Simulation summary

Task: estimate the DFT-r2SCAN result for Lu₂Cu₂In [P4/mbm].
Answer: phonon energy ħω below which 50% of the resistivity ρ(77 K) arises 9.9 meV

Q: What does DFT-r2SCAN give for SrPdAg [Cmcm]?
A: The C_abs/V of a small sphere in water (400–700 nm) is 32 μm²/μm³ and the C_abs/V of a small sphere in water (700–1350 nm) is 6.8 μm²/μm³.

Task: estimate the DFT-r2SCAN result for Ba₂Sr₈In [C2/m].
Answer: atomization energy per atom 1.97 eV atom⁻¹ and D_calc 3.11 g/cm³

Task: estimate the DFT-PBEsol result for a neutral tin interstitial in La₂Pd₆BSn [C2/m] (30-atom cell, chemical potentials of the pure elements).
Answer: formation energy 0.25 eV

Task: estimate the HSEsol result for NiGaO₃ [P6₃/mmc] (+1% (11-20) biaxial strain) (remark: doubtful).
Answer: calculated Eg 1.80 eV

Q: What does r2SCAN+U+rVV10 give for (NH₄)₂Mn(H₂P₂O₇)₂·2H₂O [P-1]?
A: The conduction-band density-of-states effective mass is 0.32 mₑ, the NC (300 K) is 4.6e+18 cm^-3, the energy difference from the first conduction band to the next with the same spin is 2.25 eV, the energy separation to the opposite-spin conduction band minimum is 0.11 eV, the hole mass is 39 mₑ and the DOS effective mass m*_DOS (holes) is 12 mₑ.

Task: estimate the DFT-r2SCAN result for Pd₄Au₄In [I4/mmm] (remark: metallic, and in good metals electrons carry most of the heat).
Answer: B/G 3.85, longitudinal speed of sound 3.80 km/s, sound velocity vT (shear mode) 1.67 km/s, average elastic wave velocity vm 1.88 km/s, Debye temperature 220 K and glass limit of κ_lat 0.61 W m⁻¹ K⁻¹

Task: estimate the r2SCAN+rVV10 shifted to the HSE06 gap result for Tl₂PuGeSe₄ [P2/m].
Answer: static index of refraction (electronic only) 3.92, ε_inf 15.4, refractive index n (λ = 589 nm) 3.83, birefringence Δn at long wavelengths 0.429, birefringence at a wavelength of 589 nm 0.521 and direct absorption onset at α = 1 μm⁻¹ 0.46 eV